* GaAl2N3 [Cc], iron atom occupying a gallium lattice site (Fe_Ga): HSE06 trap level E_t − E_v (+/0) 0.29 eV, trap depth E_c − E_t (+/0) 4.28 eV, trap level E_t − E_v (0/-) 3.19 eV, trap depth E_c − E_t (0/-) 1.37 eV
* Sr2(NO3)(OH)3 [P-62m], lithium interstitial (Li_i): HSE06 trap level E_t − E_v (+/0) 2.97 eV, trap depth E_c − E_t (+/0) 1.77 eV
* luzonite-type InGa3P4 [P-43m], Mg on In's site: DD-RSH-CAM trap level E_t − E_v (0/-) 0.06 eV, trap depth E_c − E_t (0/-) 2.09 eV
* AuAlTe2 [Ibam], hydrogen interstitial (H_i): r²SCAN+rVV10 with HSE06 band edges trap level E_t − E_v (+/0) 1.01 eV, trap depth E_c − E_t (+/0) 0.39 eV
* KNaS [Pnma], sulfur interstitial (S_i): HSE06 (remark: further charges may be stable) trap level E_t − E_v (0/2-) 3.41 eV, trap depth E_c − E_t (0/2-) 0.21 eV
* Cu2Ga2Se3S [C2], Ga on Cu's site: HSE06 (remark: further charges may be stable) trap level E_t − E_v (2+/0) 1.15 eV, trap depth E_c − E_t (2+/0) 0.39 eV
* zinc oxide (ZnO), zinc-site vacancy adjacent to an oxygen-site vacancy (V_Zn–V_O): PBE0 trap level E_t − E_v (2+/+) 0.40 eV, trap level E_t − E_v (+/0) 0.81 eV
* monoclinic gallium oxide, nitrogen atom occupying an oxygen lattice site adjacent to a nitrogen atom occupying an oxygen lattice site (N_O–N_O): PBE0 trap level E_t − E_v (3+/2+) 1.94 eV, trap level E_t − E_v (2+/0) 2.26 eV, trap level E_t − E_v (0/2-) 4.05 eV
* kesterite-type copper magnesium tin selenide, antisite magnesium on the copper sublattice (Mg_Cu), 2c position, (x, y, z) = (0, 0.5, 0.25): r²SCAN with HSE06 band edges trap level E_t − E_v (+/0) 0.96 eV, trap depth E_c − E_t (+/0) 0.01 eV
* LiSi2N3 [Cmc21], oxygen atom occupying a nitrogen lattice site (O_N), Wyckoff site 4a, x = 0, y = 0.23, z = 0.57: r²SCAN with HSE06 band edges trap level E_t − E_v (+/-) 4.83 eV, trap depth E_c − E_t (+/-) 1.68 eV, trap level E_t − E_v (-/2-) 5.78 eV, trap depth E_c − E_t (-/2-) 0.73 eV, trap level E_t − E_v (2-/3-) 6.07 eV, trap depth E_c − E_t (2-/3-) 0.44 eV
* hafnium(IV) nitride (Hf3N4) [C2/m], nitrogen interstitial (N_i): r²SCAN with HSE06 band edges (remark: further charges may be stable) trap level E_t − E_v (0/-) 1.82 eV
* InAl7N8 [Cm], Si on Al's site, site 4b at 0.25 0.25 0.5: r²SCAN with HSE06 band edges trap level E_t − E_v (+/0) 4.47 eV, trap depth E_c − E_t (+/0) 0.06 eV